Within PET-MAD-S 1.6 (machine-learned potential), B20 NiSi (P213) is found to have a conventional cell volume (8 atoms) of 89.34 Å³.
trigonal InLiRbCsH6 (P3m1) was studied in r2SCAN meta-GGA, where its conventional cell volume equals 171.3 Å³ and its number of formula units Z equals 1.
trigonal CuYOTe (P3m1) was studied in DFT (PBEsol), where its volume of the conventional unit cell (4 atoms) equals 81.81 Å³ and its volume per atom equals 20.45 Å³.
Within r2SCAN meta-GGA, protoenstatite (MgSiO3) is found to have a cell volume V (40 atoms) of 429.6 Å³.
K3B6O10Br (R3m) was studied in r²SCAN+D3, where its unit cell volume (hexagonal axes, 60 atoms) equals 774.0 Å³.
Within PET-OMAD-S (machine-learned potential), orthorhombic MoW3O12 (Amm2) is found to have a cell volume V of 445.5 Å³, a number of formula units Z of 2 and a volume per atom of 13.92 Å³.
InCuNiSn (Pmn21) was studied in DFT (PBE), where its unit-cell volume (Z = 2) equals 141.9 Å³ and its volume per atom equals 17.74 Å³.
Within MEAM (force field), rock-salt TiC is found to have a unit cell volume (8 atoms) of 86.35 Å³ and a volume per atom of 10.79 Å³.
Within HSE06+D3(BJ), trigonal TiSnSe2Te2 (P3m1) is found to have a unit cell volume of 150.5 Å³ and a number of formula units Z of 1.
tetragonal HgAg2SiSe4 (I-4) was studied in r2SCAN meta-GGA, where its unit cell volume equals 414.4 Å³, its number of formula units Z equals 2 and its volume per atom equals 25.90 Å³.
Within r2SCAN meta-GGA, TiNbAl6 (P4/mmm) is found to have a cell volume V of 125.7 Å³, a number of atoms in the cell of 8 and a volume per atom of 15.71 Å³.
Within DFT-LDA, monoclinic SbSeCl (C2/m) is found to have a unit cell volume (Z = 4) of 307.7 Å³.
tetragonal U4LuO4S5 (I4/mmm) was studied in r2SCAN meta-GGA, where its unit cell volume equals 504.8 Å³, its number of atoms in the cell equals 28 and its volume per atom equals 18.03 Å³.
Within MACE-MPA-0 (machine-learned potential), trigonal AlGaSc4As6 (P3m1) is found to have a cell volume V of 327.8 Å³ and a number of atoms in the cell of 12.
Ti2NbMoSi4 (Pmm2) was studied in vdW-DF-cx, where its cell volume equals 119.2 Å³ and its number of atoms in the cell equals 8.
Within HSE06 hybrid DFT, monoclinic Ag2SrGeS3Se (P21) is found to have a conventional cell volume of 379.6 Å³ and a number of formula units Z of 2.
rhombohedral BiGeTe2 (R-3m) was studied in DFT (PBEsol), where its cell volume (hexagonal axes) equals 343.4 Å³, its number of atoms in the cell equals 12 and its volume per atom equals 28.61 Å³.
monoclinic Ta7Ti3 (C2/m) was studied in r2SCAN meta-GGA, where its cell volume V equals 355.5 Å³, its number of atoms in the cell equals 20 and its volume per atom equals 17.78 Å³.
monoclinic Al4Sc4Y5 (C2/m) was studied in r2SCAN meta-GGA, where its cell volume (26 atoms) equals 660.4 Å³.
HfAgCuAl (F-43m) was studied in DFT-LDA, where its volume of the conventional unit cell (Z = 4) equals 248.0 Å³.
Within HSE06 hybrid DFT, orthorhombic NaF2 (Pnnm) is found to have a cell volume (6 atoms) of 83.76 Å³.
Within PET-OMAD-S (machine-learned potential), zinc-blende SiGe is found to have a volume of the unit cell of 169.6 Å³ and a number of formula units Z of 4.
Within r2SCAN meta-GGA, triclinic Mn4Zn3CdS8 (P1) is found to have a unit cell volume of 338.9 Å³ and a number of formula units Z of 1.
cubic Pd3Ir (Pm-3m) was studied in DFT (PBE), where its unit cell volume equals 60.14 Å³ and its number of atoms in the cell equals 4.
Within rVV10, Zr3TaSe8 (R-3m) is found to have a volume of the conventional unit cell (hexagonal axes, 36 atoms) of 926.0 Å³.
tetragonal VLi2NaO4 (I-42m) was studied in r2SCAN meta-GGA, where its unit cell volume equals 180.2 Å³ and its number of formula units Z equals 2.
Within r2SCAN meta-GGA, 4H-Cu (P63/mmc) is found to have a conventional cell volume (4 atoms) of 45.79 Å³ and a volume per atom of 11.45 Å³.
Ba5Bi2OSe (P4/mmm) was studied in SCAN, where its unit cell volume (Z = 1) equals 340.4 Å³ and its volume per atom equals 37.82 Å³.
Within MACE-MPA-0 (machine-learned potential), monoclinic W4Bi2AgNaO16 (Cm) is found to have a cell volume of 686.4 Å³ and a number of atoms in the cell of 48.
KPdO6Br (P312) was studied in SevenNet-0 (machine-learned potential), where its volume of the unit cell equals 141.4 Å³, its number of atoms in the cell equals 9 and its volume per atom equals 15.71 Å³.
tetragonal PbBa4Te5 (I4/mmm) was studied in DFT (PBEsol), where its volume of the unit cell equals 808.4 Å³ and its number of atoms in the cell equals 20.
Within PBE+U, monoclinic V2LaCaO6 (P21) is found to have a unit cell volume (20 atoms) of 237.6 Å³.